Calculated properties

compound	space group	method	result
C15 ZrFe2	Fd-3m	DFT-LDA	unit-cell volume 313.2 Å³; number of atoms in the cell 24
tetragonal LaSb₂B₂N	I4/mmm	LAK	unit cell volume (12 atoms) 232.2 Å³